First-principles data

HSE06 + spin-orbit coupling gives holes in the valence band of triclinic BaAg<sub>2</sub>SiTe<sub>3</sub>Se [P1] a S at carrier concentration 1e+18 cm⁻³ and T = 300 K of 348 μV K⁻¹, a S at carrier concentration 1e+19 cm⁻³ and T = 300 K of 163 μV K⁻¹ and a S at carrier concentration 1e+20 cm⁻³ and T = 300 K of 46 μV K⁻¹.

DFT-r2SCAN predicts that tetragonal Sc<sub>2</sub>CoPd [P4/mmm] has an average volume of scandium atoms by Bader partitioning of 10.9 Å³, an average volume of cobalt atoms by Bader partitioning of 21.0 Å³ and an average volume of palladium atoms by Bader partitioning of 24.8 Å³.